{"formula": "rutile GeO2", "xc": "GGA-PBEsol", "unit-cell volume [Å³]": 56.91, "number of atoms in the cell": 6}
{"formula": "AgAlSe2 (silver aluminum selenide)", "sg": "Fdd2", "xc": "PET-OMat-S (machine-learned potential)", "unit-cell volume [Å³]": 808.9, "number of atoms in the cell": 32}
{"formula": "Cd2SeTe", "sg": "P-4m2", "xc": "GGA-PBEsol", "unit-cell volume (4 atoms) [Å³]": 123.4}
{"formula": "BaPdAlSi2 (barium palladium aluminum silicide)", "sg": "I-4m2", "xc": "LDA", "unit-cell volume [Å³]": 191.7, "number of formula units Z": 2}
{"formula": "AlGaNP", "sg": "P3m1", "xc": "GGA-PBEsol", "unit cell volume [Å³]": 61.72, "number of atoms in the cell": 4, "volume per atom [Å³]": 15.43}
{"formula": "Ga2AlTe3 (gallium aluminum telluride)", "sg": "C2/m", "xc": "SevenNet-l3i5+D3(BJ) (machine-learned potential)", "conventional cell volume (Z = 4) [Å³]": 713.4, "volume per atom [Å³]": 29.73}
{"formula": "perovskite CeO3V", "sg": "Pnma", "xc": "r²SCAN+U", "unit-cell volume (20 atoms) [Å³]": 240.4}
{"formula": "Heusler Pd2SnTi", "xc": "SevenNet-l3i5 (machine-learned potential)", "cell volume [Å³]": 271.2, "number of atoms in the cell": 16}
{"formula": "BrClNa2", "sg": "Amm2", "xc": "AM05", "unit cell volume [Å³]": 217.1, "number of formula units Z": 2}
{"formula": "In2GaAlN4", "sg": "Fmm2", "xc": "PET-OMat-S (machine-learned potential)", "unit-cell volume [Å³]": 861.2, "number of formula units Z": 8, "volume per atom [Å³]": 13.46}
{"formula": "NSeU", "sg": "P4/nmm", "xc": "r²SCAN", "conventional cell volume [Å³]": 104.3, "number of formula units Z": 2}
{"formula": "Zn2InAlO5 (zinc indium aluminum oxide)", "sg": "P6_3/mmc", "xc": "GGA-PBEsol", "volume of the unit cell (18 atoms) [Å³]": 205.4, "volume per atom [Å³]": 11.41}
{"formula": "BeZnSe2", "sg": "Pna21", "xc": "optB86b-vdW+U", "conventional cell volume (Z = 4) [Å³]": 316.2}
{"formula": "C2Ge5Sn", "sg": "Cmm2", "xc": "HSE12s", "unit-cell volume (16 atoms) [Å³]": 286.7, "volume per atom [Å³]": 17.92}
{"formula": "Sc4NbV3Si4", "sg": "I-42m", "xc": "SevenNet-l3i5 (machine-learned potential)", "unit-cell volume [Å³]": 413.6, "number of atoms in the cell": 24}
{"formula": "InSbSe2", "sg": "P4/mmm", "xc": "GGA-PBEsol", "cell volume V [Å³]": 101.2, "number of formula units Z": 1}
{"formula": "V2WSi6 (vanadium tungsten silicide)", "sg": "C222", "xc": "r²SCAN", "unit cell volume (Z = 2) [Å³]": 230.6}
{"formula": "Cd2HgZnSe4 (cadmium mercury zinc selenide)", "sg": "Cm", "xc": "r²SCAN", "unit-cell volume [Å³]": 437.7, "number of formula units Z": 2}
{"formula": "KYF4", "sg": "I41/amd", "xc": "optB86b-vdW", "cell volume V [Å³]": 360.5, "number of formula units Z": 4}
{"formula": "YSe2", "sg": "P4/nmm", "xc": "r²SCAN", "unit cell volume (Z = 2) [Å³]": 137.6}
{"formula": "BaLaTi2O6 (barium lanthanum titanium oxide)", "sg": "P4/mmm", "xc": "SevenNet-l3i5 (machine-learned potential)", "conventional cell volume [Å³]": 127.6, "number of atoms in the cell": 10}
{"formula": "As2B4NP", "sg": "Pmm2", "xc": "PBE+D3(BJ)", "volume of the unit cell (Z = 1) [Å³]": 118.0}
{"formula": "CaSrTi2O6 (calcium strontium titanium oxide)", "sg": "Pmm2", "xc": "rigid-ion Morse (force field)", "remark": "doubtful", "unit cell volume [Å³]": 117.3, "number of formula units Z": 1}
{"formula": "CuAu-type NiPt", "xc": "PET-OMat-S (machine-learned potential)", "unit cell volume [Å³]": 26.63, "number of formula units Z": 1}